At the r2SCAN+U level, O12V5 (P1) shows a total magnetic moment of 1.00 μB per formula unit.

According to r2SCAN+rVV10, Ga2Ge3MgNi8Zn10 (Cm) has a total magnetic moment of 0.00 μB per formula unit.

At the HSE06 level, Ag2BInSe4 (I-4) shows a total magnetic moment of 0.00 μB per formula unit.

At the r²SCAN level, BC2LuMg (I-4m2) shows a total magnetic moment of 0.00 μB per formula unit.